Computed values

When defect chalcopyrite In2ZnTe4 is calculated with r2SCAN+rVV10 and r2SCAN, the elastic constant (C11) is 46.2 GPa, the elastic constant (C12) is 25.7 GPa, the elastic constant (C13) is 24.0 GPa, the elastic constant (C33) is 45.5 GPa, the elastic constant (C44) is 23.6 GPa and the elastic constant (C66) is 26.2 GPa.

When Pt5ZrAs in P4/mmm is calculated with r2SCAN, the interband ε2 (3 eV) is 19 and the interband ε2 (5 eV) is 11.

When a random alloy of La2Sn0.2Zr1.8O7 in Fd-3m is calculated with HSE06, the calculated band gap with spin-orbit coupling is 5.67 eV and the calculated least direct gap is 5.69 eV.

When Sn3AgMg4Ba2 in P-4m2 is calculated with r2SCAN, the permittivity at 633 nm (ε1) is 5.4 and the permittivity at 633 nm (ε2) is 15.

When NiMgPbF6 in P-31c is calculated with r2SCAN+U, the mean spins with what they induce (Ni) is 2 μB.

We ran r2SCAN with HSE06 band edges on N on Ga's site in GaAl2N3 in Cm (site 2a at 0 0 0) and found that its transition level above valence band (+2/+1) is 0.94 eV, its transition level below conduction band (+2/+1) is 3.74 eV, its transition level above valence band (+1/0) is 2.31 eV, its transition level below conduction band (+1/0) is 2.37 eV, its transition level above valence band (0/-1) is 2.76 eV and its transition level below conduction band (0/-1) is 1.92 eV.

We ran r2SCAN+rVV10 on Mo3TaSe2S6 in Pmm2 and found that its nearest neighbours (Mo–S) is 2.40 Å, its nearest neighbours (Ta–S) is 2.44 Å and its nearest neighbours (Mo–Se) is 2.52 Å.

We ran HISS on TaNaO2 in P63/mmc and found that its calculated smallest direct gap is 2.942 eV.